Simulation summary

Crystal & Space group & Functional & Remark & Result \\
\hline
ZrMoN2 & P-6m2 & DFT-PBEsol & - & unit cell volume (4 atoms) 42.73 Å³ \\
tetragonal Ba1 Ca1 O6 Ti2 & #107 & rigid-ion Morse (force field) & doubtful: it relaxed to a cell whose proportions differ from the given one's by over 8% & unit-cell volume 243.1 Å³; number of formula units Z 2; volume per atom 12.16 Å³ \\